When beta-K2Hg3Ge2S8 is calculated with r²SCAN + SOC, the thermoelectric power of the undoped crystal along its lowest-resistivity direction at 900 K is -620 μV K⁻¹, the intrinsic thermopower along the second most conductive direction at 900 K is -495 μV K⁻¹ and the zero-doping Seebeck coefficient at 900 K in the third most conductive principal direction is -182 μV K⁻¹.

We ran r²SCAN+rVV10 with HSE06 band edges on a native Se interstitial (Se_i) in TeSe2 (space group R-3m) and found that its (2+/1+) level relative to the valence band maximum is 0.40 eV, its (2+/1+) level's depth below the conduction band minimum is 0.00 eV, its (1+/0) level relative to the valence band maximum is 0.41 eV and its (1+/0) level's depth below the conduction band minimum is 0.00 eV.

When ordered SnTe0.5S0.5 (space group R-3m) is calculated with r²SCAN+rVV10, the calculated energy band gap is 0.00 eV.

When Ga2SiS (space group I-42d) is calculated with PET-OMAD-S+D3(BJ) (machine-learned potential), the shear modulus (VRH average) is 33.35 GPa, the isotropic Young's modulus in the Voigt–Reuss–Hill (VRH) scheme is 86.01 GPa, the elastic constant C11 is 95.62 GPa, the elastic constant C12 is 56.57 GPa, the elastic constant C13 is 51.47 GPa and the elastic constant C33 is 103.0 GPa.

We ran r2SCAN on MgHf3B8(001) (space group Pmmm) and found that its workfunction is 3.71 eV.

We ran rSCAN on CoNiAs (space group F-43m) (remark: doubtful: it includes the strain energy of another functional's geometry) and found that its enthalpy of formation is -0.10 eV per atom.

When SrPdCd4 (space group F-43m) is calculated with LDA, the density of states within about 0.2 eV of the Fermi energy is 0.114 states/eV per atom.

We ran r2SCAN on TlAuS (space group C2/m) and found that its modulus of rigidity (G) is 4 GPa and its modulus of elasticity is 12 GPa.

We ran r²SCAN+rVV10 with HSE06 band edges on the S vacancy (V_S) in Sb2SeS2 (space group R-3m) (in the growth that favours it most) (remark: further charges may be stable) and found that its formation energy (EF = Eg/2) is -0.34 eV.

When the (110) surface of Cs9GaO4 (space group I4/mcm) (ending in Cs over 4 Cs and, on the other side, ending in 2 Cs over Cs) is calculated with r²SCAN+rVV10, the mean surface excess energy per unit area is 0.10 J m⁻² and the azimuthally averaged mean surface stress (tensile > 0) is 0.1 N/m.

We ran r2SCAN on MgFe2B6 (space group Immm) and found that its plasma energy is 1.68 eV, its vF,rms is 2.82 ×10⁵ m/s, its product of electrical resistivity ρ and carrier mean free path λ is 52.3 ×10⁻¹⁶ Ω m², its minimum plasma frequency is 1.56 eV, its ωp,max is 1.81 eV and its resistivity × MFP along the best axis is 43.8 ×10⁻¹⁶ Ω m².

We ran PET-OMAD-S (machine-learned potential) on CuZnAs(110) (space group F-43m) (6.1 Å film) and found that its surface energy per unit area is 0.90 J m⁻².

When BaNbSbO6 (space group P-31c) is calculated with r2SCAN, the shortest Sb–O distance is 1.99 angstrom, the shortest Nb–O distance is 2.00 angstrom and the shortest Ba–O distance is 2.73 angstrom.

When a Fe substitutional on Ge (Fe_Ge) in Ti3GeO8 (space group C222) is calculated with r²SCAN, against HSE06's band edges, the donor ionization energy ΔED from the conduction band edge is 2.40 eV.

When Ag4CuIn3 (space group P3m1) is calculated with PET-OMat-S (machine-learned potential), the enthalpy of formation is 0.05 eV per atom.

In the lab, CoPt (L1_0) shows a magnetic anisotropy constant of 4.9 MJ/m³ (298 K, uniaxial constant Ku). In the lab, CoPt (L1_0, P4/mmm) shows a saturation magnetisation of 1.01 T. When CoPt (space group Pmma) is calculated with r²SCAN + SOC, the MCA constant is 6.06 MJ/m³, the magnetic anisotropy energy (MAE) is 1.0 meV per magnetic atom, the μ₀H_K is 14 T, the magnetic hardness parameter κ is 2.49, the upper bound on (BH)_max is 245 kJ/m³ and the spin magnetisation is 1.11 T.

We ran HSE06 on ordered InTe0.75Se0.25 (space group P2/c) and found that its calculated energy band gap is 0.00 eV.

When ZrTa2AlC2 (space group P63/mmc) is calculated with r2SCAN, the modulus of rigidity (G) is 149 GPa, the modulus of elasticity is 360 GPa, the Poisson's ratio is 0.21, the density is 10 g/cm3, the bulk modulus of elasticity is 209 GPa and the AU is 0.07.

We ran r²SCAN+rVV10 on Na4PtO4 (space group I4/m) and found that its enthalpy of formation is -1.30 eV per atom.

We ran r2SCAN on Rb2K2Au2O (space group Immm) and found that its E above hull is 64 meV atom⁻¹, its atomisation energy per atom is 2.46 eV per atom, its density is 4.84 g/cm3 and its DFT+SOC formation energy is -0.585 eV per atom.

We ran r²SCAN+rVV10 shifted to the HSE06 gap on Pb2Cu2Br7 (space group C2/m) and found that its direct-transition absorption onset at α = 10 × 10⁴ cm⁻¹ is 1.35 eV and its limiting efficiency of a 0.5-micrometre-thick solar cell based on the direct absorption spectrum is 29.9 %.

We ran r²SCAN+rVV10 on Cs3InO3 (space group P21/c) (at 300 K) and found that its frequency at 50% cumulative lattice thermal conductivity is 25 cm-1 and its frequency at 90% cumulative lattice thermal conductivity is 106 cm-1.

We ran OFR2 on Hf3TiN4 (space group I4/mmm) and found that its density of states within about 0.2 eV of the Fermi energy is 0.356 states/eV per atom.

We ran HSE06 on amorphous Al-Sc-Si-O (cation ratio Al:Sc:Si = 47:30:23) (remark: a learned potential made the glass) and found that its calculated band gap Eg including band-tail states is 5.448 eV.